Calculated properties

Q: What does r2SCAN+U give for WCs3Cl2F6 [C2/m]?
A: The energy separation to the next valence band of the same spin is 0.57 eV and the absolute VBM↑–VBM↓ separation is 0.63 eV.

Task: estimate the r2SCAN+rVV10 result for a (110) slab of InBa3Se4Cl [I4/mcm] (terminated by half a plane of Ba2Cl2 over 2 Se).
Answer: directionally averaged tensile surface stress 0.2 N/m

Task: estimate the r2SCAN result for RhSc8 [I4/mmm].
Answer: volume 23 Å3/atom

Task: estimate the r2SCAN result for lanthanum fluorocarbonate (La(CO3)F) [P-62m] (remark: signs depend on the cell's orientation).
Answer: ionic part of the EO coefficient r11 -2.20 pm/V

Q: What does r2SCAN+rVV10 give for ZrNpSr2S6 [P21/c]?
A: The energy separation to the next valence band of the same spin is 0.00 eV.

Task: estimate the r2SCAN result for Cu4Ni2La [I4/mmm].
Answer: ε″ (interband, 3 eV) 15 and ε″ (interband, 5 eV) 7.1

Task: estimate the r2SCAN result for CuMg2N [Cmcm].
Answer: Cu-site V_zz 2.80 ×10²¹ V/m², quadrupole asymmetry parameter for copper 0.85, magnitude of the Cu quadrupole coupling constant 14.9 MHz, highest pure quadrupole resonance frequency of copper 8.31 MHz, N-site V_zz -2.61 ×10²¹ V/m² and quadrupole asymmetry parameter for nitrogen 0.41

Q: What does a learned potential give for amorphous Si0.44La0.37Ti0.1Al0.09O1.77?
A: The mass density ρ_m is 4.109 g/cm^3, the total atom concentration is 69.066 atoms/nm³ and the average cation CN is 5.350.

Task: estimate the r2SCAN result for Nd2MgSnO6 [P21/c].
Answer: Pugh ratio (K/G) 1.97, longitudinal speed of sound 6.16 km s⁻¹, speed of sound (transverse waves) 3.39 km s⁻¹, mean sound velocity v_m 3.78 km s⁻¹, Debye temp. 483 K and minimal lattice thermal conductivity (k_min) 1.3 W m⁻¹ K⁻¹

Q: What does r2SCAN give for TaMnFeIr [F-43m]?
A: The ε″ (interband, 3 eV) is 21 and the ε″ (interband, 5 eV) is 11.

Q: What does optB88-vdW+U+SOC give for Mn2PbF6 [P-31m] (spin-restricted) (remark: doubtful: it includes the strain energy of another functional's geometry)?
A: The ΔE vs. FM start is 4232 meV per Mn atom.

Task: estimate the r2SCAN+rVV10 shifted to the HSE06 gap result for PdSe8Cl2 [Pbca].
Answer: long-wavelength index of refraction 2.68, ε_∞ 7.18, refractive index n (λ = 589 nm) 3.09, zero-frequency electronic birefringence Δn(0) 0.095, 589 nm birefringence 0.200 and E_onset (direct absorption, α = 1/μm) 2.34 eV

Q: What does RPBE give for the (0001) surface of Hf2AlC MAX phase [P63/mmc]?
A: The DFT-RPBE adsorption energy E_ads of H is -1.323 eV.

Task: estimate the r2SCAN+rVV10 result for BaAu2BiSb [P21/m].
Answer: magnitude of the Bi quadrupole coupling constant 144 MHz, highest pure quadrupole resonance frequency of bismuth 23.7 MHz, Sb-site V_zz -23.3 ×10²¹ V/m², quadrupole asymmetry parameter for antimony 0.37, magnitude of the Sb quadrupole coupling constant 305 MHz and highest pure quadrupole resonance frequency of antimony 89.3 MHz

Task: estimate the r2SCAN result for Rh2MnMg [P4/mmm].
Answer: bulk elastic modulus 152 GPa

Task: estimate the r2SCAN result for NiZnGa [Amm2].
Answer: ρ × λ (worst axis) 13.3 ×10⁻¹⁶ Ω m²